[r²SCAN] K4Pb3O8 (space group R-3m, no. 166): volume = 18 Å³ per atom